Simulation summary

Ba2Nb2O7 (barium niobium oxide) (Cmc21), v_O, 4a site at (0, 0.3, 0.21) by r2SCAN with HSE06 band edges (remark: further charges may be stable) -> ZPL for capture of a valence-band hole (initial charge state +1) 3.53 eV, dFC (hole capture, initial charge state +1) 0.76 eV, ⟨ħω⟩ (h⁺ capture, initial q = +1) 80 meV, lower bound on the Huang–Rhys factor S for hole capture in charge state +1 9.6, classical NMP hole-capture barrier (initial charge state +1) 2.50 eV, emission peak energy for radiative hole capture in charge state +1 2.77 eV